First-principles data

Within r²SCAN50, SbInO3 (space group R3c) (remark: doubtful) is found to have a volume of the conventional unit cell (hexagonal axes) of 455.8 Å³ and a number of formula units Z of 6.
(Se3S3)(Cl2)3 (space group P1) was studied in r²SCAN+D4, where its unit-cell volume equals 400.1 Å³ and its number of atoms in the cell equals 12.
Within r²SCAN+rVV10, Fr3Al2As3 (space group P21/m) is found to have a unit cell volume of 524.3 Å³ and a number of atoms in the cell of 16.
normal spinel Mg2SnO4 was studied in r2SCAN, where its unit cell volume equals 630.0 Å³ and its number of atoms in the cell equals 56.